Simulation summary

Au₁₁Bi₃ (Immm) | r2SCAN | interband ε2 (3 eV): 12 | interband ε2 (5 eV): 5.8
Y₄Ni₃Ga (Pmm2) | r2SCAN | interband ε2 (3 eV): 9.8 | interband ε2 (5 eV): 5.2
Sr₅Cr₂N₆ (C2/c) | r2SCAN | Neel temperature: 22 K | mean field temperature: 499 K | Curie Weiss temperature: -454 K | magnon bandwidth: 80 meV | fastest magnon speed: 36 km/s | slowest magnon speed: 19 km/s
La₃Fe₂Cr₂CmO₁₂ (Pmm2) | r2SCAN+U shifted to the HSE06 gap | refractive index at 589 nm (along a): 2.34 | refractive index at 589 nm (along b): 2.29 | refractive index at 589 nm (along c): 2.30
gadolinium dihydride (GdH₂) (Fm-3m) | r2SCAN | largest atomic moment: 6.93 μB | magnetisation: 0.00 T | size of the spin polarisation at Fermi level: 0.00 % | lead of parallel spins over the best other order: -17 meV per magnetic atom
Sr₅As₂P₆ (C2/m) | r2SCAN+rVV10 | net magnetic moment: 0.00 μB per atom
Cu₂InF₆ (Pnnm) | r2SCAN | bulk modulus: 38 GPa
Rb₃YCl₆ (R-3) | LDA | computed smallest direct gap: 5.074 eV
AgAlO2 (Pna21) | r2SCAN | rms displacement along one axis at 298 K (Ag): 0.129 Å | rms displacement along one axis at 298 K (Al): 0.080 Å | rms displacement along one axis at 298 K (O): 0.098 Å
TlPb2Br5 (I4/mcm) | r2SCAN+rVV10 | energy above hull: 0.0 meV/atom | cohesive energy: 3.04 eV/atom | density: 6.89 g/cm³ | formation energy with spin-orbit coupling: -0.954 eV/atom
barium disilicate (BaSi₂O₅) (Pnma), Al dopant on a Si site | HSE06 | transition level above valence band (0/-1): 1.68 eV | transition level below conduction band (0/-1): 4.92 eV
K₃MnRe₂O₉ (P-3m1) | r2SCAN+U | magnetisation: 0.25 T | spin polarisation at Fermi level: -97 %